Computed values

| formula | symmetry | functional | remark | result |
|---|---|---|---|---|
| Ba3ZnGa2 | Cmmm | DFT (r2SCAN) | - | Ba 5d partial density of states at the Fermi level per eV per Ba atom 0.62; Zn 3d partial density of states at the Fermi level per eV per Zn atom 0.004; Ga 4s partial density of states at the Fermi level per eV per Ga atom 0.041; Ga 4p partial density of states at the Fermi level per eV per Ga atom 0.97 |
| Mg4Zn4Te3Se5 | P1 | DFT (LDA) | doubtful: it includes the strain energy of another functional's geometry | enthalpy of mixing ΔH_mix from the Pm end members MgZnTe2 and MgZnSe2 14.21 meV/atom |
| CaCo2B2 | I4/mmm | DFT (r2SCAN) | - | C11 310 GPa; C12 73.6 GPa; C13 39.1 GPa; C33 151 GPa; C44 55.5 GPa; C66 143 GPa |
| TaVMn2 | Pmma | DFT (r2SCAN) | - | EFG Vzz (Ta) -2.86 ×10²¹ V/m²; EFG asymmetry parameter η at the Ta site 0.35; Ta quadrupolar coupling constant CQ (absolute value) 219 MHz; maximum tantalum nuclear quadrupole resonance (NQR) frequency 46.4 MHz; EFG Vzz (V) -0.50 ×10²¹ V/m²; EFG asymmetry parameter η at the V site 0.93 |